First-principles data

| crystal | symmetry | functional | result |
|---|---|---|---|
| monoclinic Sn2K2S5 | C2/c | optB88-vdW | cell volume V 959.0 Å³; number of formula units Z 4; volume per atom 26.64 Å³ |
| trigonal MoOsNaO6 | P3 | r²SCAN+U | volume of the conventional unit cell (Z = 1) 116.9 Å³ |
| cubic palladium diarsenide | Pa-3 | DFT-PBE | volume of the conventional unit cell 224.1 Å³; number of atoms in the cell 12; volume per atom 18.67 Å³ |
| rhombohedral ScCuOS | R-3m | DFT-r2SCAN | volume of the conventional unit cell (hexagonal axes, Z = 6) 326.4 Å³; volume per atom 13.60 Å³ |
| Rh | R-3m | DFT-PBEsol | volume of the unit cell (hexagonal axes) 121.8 Å³; number of atoms in the cell 9; volume per atom 13.54 Å³ |
| orthorhombic SnAl2GaPtSc3Ge | Ima2 | DFT-r2SCAN | cell volume 666.1 Å³; number of atoms in the cell 36 |
| tetragonal Ti2HfN3 | I4/mmm | PET-MAD-S 1.6 (machine-learned potential) | volume of the conventional unit cell (Z = 2) 124.6 Å³ |
| triclinic Zr3Se5 | P-1 | r²SCAN+rVV10 | unit cell volume (Z = 2) 382.6 Å³ |
| monoclinic SrN3I | P21/m | BEEF-vdW | cell volume (10 atoms) 220.1 Å³ |
| tetragonal ZnPtY2 | P4/mmm | rMS-RPBEl | unit cell volume (4 atoms) 88.22 Å³; volume per atom 22.06 Å³ |
| trigonal BiCdRbBr6 | P312 | PET-OMAD-S (machine-learned potential) | unit-cell volume 339.5 Å³; number of atoms in the cell 9; volume per atom 37.72 Å³ |
| tetragonal barium dicarbide | - | MACE-MPA-0 (a learned potential that was trained on PBE), at its own relaxed structure and not DFT's | cell volume 137.2 Å³; number of atoms in the cell 6 |